First-principles data

Formula; Space group; Method; Remark; Result
PbNi2Cl6; P-31m; TASK; another spin order may be lower; net magnetic moment 4.00 μB per formula unit
LuCuTe2; P3m1, no. 156; r2SCAN+rVV10; -; total spin moment 0.00 μB per formula unit
La2CoHfO6; P21/c, no. 14; r2SCAN+U; -; total spin moment 0.00 μB per formula unit
iron(III) niobate; I-4m2, no. 119; vdW-DF-C09; not the ground state; net moment 4.61 μB/formula unit